Calculated properties

DFT (PBEsol) predicts that tetragonal ordered MgS0.4Te0.6 (I-4m2, no. 119) has a volume of 28.4 Å³/atom.
r2SCAN meta-GGA predicts that rhombohedral Cs2CeCu3F12 (R-3m, no. 166) has a volume of 17.1 Å³/atom.
r2SCAN meta-GGA predicts that orthorhombic Ba2(CO3)F2 (Pbcn, no. 60) has a volume of 16.1 Å³/atom.
r2SCAN meta-GGA predicts that ScCu6Au6 (Immm) has a volume of 15.2 Å³/atom.
DFT (PBEsol) gives TaNi2Al (P4/mmm) a volume of 12.8 Å³/atom.
r2SCAN meta-GGA gives orthorhombic In8AsPS4 (Amm2, no. 38) a volume of 25.6 Å³/atom.
r2SCAN meta-GGA gives monoclinic Cu2SbF8 (C2/m, no. 12) a volume of 13.1 Å³/atom.
PET-OMat-S (machine-learned potential) predicts that tetragonal CaLa4N4 (I4/m, no. 87) has a volume of 20.5 Å³/atom.
r2SCAN meta-GGA predicts that rhombohedral NbIr2B2 (R3m, no. 160) has a volume of 12.5 Å³/atom.
r2SCAN meta-GGA gives BeZr6Cl12 (R-3) a volume of 24.0 Å³/atom.
HSE06 hybrid DFT predicts that Ta4Ge3Sn (R3m) has a volume of 19.4 Å³/atom.
HSE12s predicts that cubic Au2ZnIn3 (Pn-3m, no. 224) has a volume of 22.5 Å³/atom.
HSE06 hybrid DFT gives InGa3Al4N8 (P3m1) a volume of 11.3 Å³/atom.
HSE06+D3 gives monoclinic Hf2ZrS4Se2 (Cm, no. 8) a volume of 23.8 Å³/atom.
PET-OMAD-S (machine-learned potential) predicts that cubic CuSnBi (F-43m, no. 216) has a volume of 23.7 Å³/atom.
DFT (PBEsol) predicts that orthorhombic La4Ir3Ge (Pmm2, no. 25) (pressure: 6 GPa) has a volume of 22.5 Å³/atom.